r2SCAN meta-GGA gives La₈RuAu₂ [No. 12] a colour parameter L* of 83, a color coordinate a* of 0.00, a b* coordinate in CIELAB colour space of 4 and a C* value in CIELAB color space of 4. r²SCAN+D3(BJ) predicts that HfPtSe₄ [No. 1] (Cm order with 33% unlike pairs) has an average volume per atom of 23.9 Å3/atom. r2SCAN meta-GGA gives Ag2Sc2PuS6 [C2/m] an absolute value of the spin moment μS at the Pu site (SOC included) of 3.80 Bohr magnetons. HSE06 hybrid DFT gives CdIn₁₀SnTe₁₂Se₆ [No. 1] a computed Eg of 1.16 eV. r2SCAN meta-GGA gives Li₃PaU₂S₆ [No. 12] an average Bader charge of Li of 0.91 e, an average Bader charge of Pa of 2.02 e, an average Bader charge of U of 1.79 e and an average Bader charge of S of -1.39 e. optB88-vdW gives Ag₂HgGeS₄ [No. 82] a computed Eg of 0.25 eV. r²SCAN+rVV10 gives the (103) InSbSe₃ surface [No. 62] (top layer half a plane of Se, then Se, In, Sb, Se, Sb, InSe, half a plane of Se and Se) a surface relaxation Δz of the outer Se atoms (relative to the slab center, outward positive) of -1.96 Å. HSE06 hybrid DFT predicts that SrCu₂SiSe₄ [No. 23] has an ion-clamped dielectric constant of 6.29, a RI of 2.51, a linear birefringence of 0.174, a R (below Eg) of 0.185 and an electronic polarizability of 28.7 Å³ per formula unit. GGA-PBEsol gives ordered Ga₀.₅Al₀.₅P₀.₅Sb₀.₅ [No. 25] (+3% biaxial strain in the (010) plane) (remark: doubtful: it relaxed to a cell whose proportions differ from the given one's by over 8%) an average volume per atom of 25.4 Å3/atom. r²SCAN+rVV10 gives BiMnSe₂Br [No. 62] an absolute value of the spin moment μS at the Mn site (SOC included) of 4.37 Bohr magnetons. r2SCAN meta-GGA gives Ca₂Ti₇O₁₆ [No. 148] (at 300 K) an a-axis phonon thermal conductivity κph of 2.8 W/m-K, a κL along b of 2.8 W/m-K and a lattice thermal conductivity along [001] of 3.8 W/m-K. r²SCAN+rVV10 shifted to the HSE06 gap gives Rb₂Mg₂S₃ [No. 12] a b-axis refractive index at 589 nm of 1.94, a principal refractive index at 589 nm (axis inclined 49° to c) of 1.94 and a 589 nm refractive index along an indicatrix axis inclined at 15° to a of 1.95.